Calculated properties

crystal & space group & method & atomic volume [Å3/atom] \\
\hline
Sr2Ca4TeSe5 & C2 & PET-MAD-S 1.6 (machine-learned potential) & 29 \\